Computed values

According to r2SCAN meta-GGA, calcium ferrite-type strontium indate has a cell volume V of 372.1 Å³, a number of formula units Z of 4 and a volume per atom of 13.29 Å³. According to r2SCAN meta-GGA, rhombohedral yttrium(III) telluride (Y2Te3) (R-3m, #166) has a cell volume V (hexagonal axes, Z = 3) of 539.4 Å³. According to DFT (PBEsol), HfTiNbN3 (I4mm) has a cell volume V (12 atoms) of 126.0 Å³. At the PET-MAD-S 1.6 (machine-learned potential) level, zincblende magnesium selenide (F-43m, #216) shows a cell volume V (Z = 4) of 211.2 Å³. According to r2SCAN meta-GGA, trigonal Cd2Mn2SeTe3 (P3m1, #156) has a cell volume V of 255.9 Å³, a number of formula units Z of 1 and a volume per atom of 31.99 Å³. According to DFT (PBEsol), rhombohedral Mg2RuIn3 (R-3m, #166) has a cell volume V (hexagonal axes, Z = 3) of 372.8 Å³. According to r2SCAN meta-GGA, trigonal NbMo2Si3C6 (P3m1, #156) has a cell volume V of 141.2 Å³ and a number of atoms in the cell of 12. At the r2SCAN+rVV10 level, GeSeS (P-4) shows a cell volume V of 1805 Å³ and a number of formula units Z of 24.